| Crystal | Symmetry | Method | Resistivity × MFP, worst axis [×10⁻¹⁶ Ω m²] |
|---|---|---|---|
| monoclinic In3Nb4Hf2C3 | C2/c, monoclinic | r²SCAN | 42.6 |
| orthorhombic La3BaSe4 | Cmmm, orthorhombic | r2SCAN+rVV10 | 20.4 |